First-principles data

formula  symmetry  case  theory  remark  result  experiment
FeCoB8  P2/m  -  DFT (r2SCAN)  -  density 4.66 g cm⁻³; cohesive energy per atom 5.95 eV per atom; D(E_F) 0.19 per eV per atom  -
BaBiCuF7  P-1  -  DFT (r2SCAN)  -  density 6.22 g cm⁻³; decomposition energy ΔE_d (compound minus competing phases) 49 meV/atom; cohesive energy per atom 4.27 eV per atom  -
Co8Ir15Zn9  P3m1  -  DFT (r2SCAN)  -  density 15.38 g cm⁻³; decomposition energy ΔE_d (compound minus competing phases) 46 meV/atom; D(E_F) 0.56 per eV per atom  -
glassy 29In2O3-32.3SnO2-24.5ZrO2-14.2MgO (mol%)  -  -  r2SCAN+rVV10  a learned potential made the glass  density 6.154 g cm⁻³; elastic modulus 111 GPa; average cation coordination 5.71; average bond length 2.116 Å; ΔE_f -2.25 eV per atom  -
Mg5S2SeTe2  C2/m  -  DFT (r2SCAN)  -  density 3.994 g cm⁻³; average distance from each atom to its closest neighbor 2.659 Å; lattice parameter a 13.05 Å; b-axis length 3.929 Å; c lattice constant 9.689 Å; angle β between the conventional lattice vectors a and c 119.6 °  -
Zr15TiO32  P1  -  DFT (r2SCAN)  -  density 5.70 g cm⁻³; decomposition energy ΔE_d (compound minus competing phases) 10 meV/atom; cohesive energy per atom 7.48 eV per atom  -
FeCo3Al2  P4/mmm  -  revTPSS  -  density 7.06 g cm⁻³; D(E_F) 0.24 per eV per atom  -
amorphous Si37B33Al30 oxide  -  -  r2SCAN+rVV10  a learned potential made the glass  density 2.309 g cm⁻³; elastic modulus 57.900 GPa; average cation coordination 3.728; average bond length 1.601 Å; ΔE_f -2.862 eV per atom  -
MgAg2Zn  Fm-3m  -  r2SCAN+rVV10  -  density 7.78 g cm⁻³; decomposition energy ΔE_d (compound minus competing phases) 3 meV/atom; cohesive energy per atom 2.59 eV per atom; D(E_F) 0.25 per eV per atom  -
amorphous Si0.85Ti0.15O2  -  -  r2SCAN+rVV10  a learned potential made the glass  density 2.34 g cm⁻³  -
FeSi-type osmium monosilicide  -  -  DFT (r2SCAN)  -  density 13.46 g cm⁻³; decomposition energy ΔE_d (compound minus competing phases) -2 meV/atom; cohesive energy per atom 6.77 eV per atom  density 13.71 g/cm³ (FeSi type)
alpha-germanium telluride  -  no spin  r2SCAN+rVV10  -  density 6.12 g cm⁻³; cohesive energy per atom 3.33 eV per atom  GeTe (R3m): density 6.14 g/cm³, cohesive energy 589 kJ/mol (heats of formation)
amorphous Sb55P8Se25S12  -  -  r2SCAN+rVV10  a learned potential made the glass  density 5.272 g cm⁻³; elastic modulus 27.354 GPa; mean coordination number (MCN) 2.777; average bond length 2.684 Å; ΔE_f -0.044 eV per atom  -
BaB2S4  Cc  -  DFT (r2SCAN)  -  density 3.15 g cm⁻³; decomposition energy ΔE_d (compound minus competing phases) -36 meV/atom; cohesive energy per atom 4.90 eV per atom  -
CoNi2Al8  P-1  -  DFT (r2SCAN)  -  density 3.983 g cm⁻³; average distance from each atom to its closest neighbor 2.382 Å; lattice parameter a 3.964 Å; b-axis length 6.236 Å; c lattice constant 7.247 Å; mean first-shell distance at the Al site 2.472 Å  -
Zr2CN  R-3m  -  DFT (r2SCAN)  -  density 6.88 g cm⁻³; decomposition energy ΔE_d (compound minus competing phases) 7 meV/atom; cohesive energy per atom 7.46 eV per atom; D(E_F) 0.25 per eV per atom  -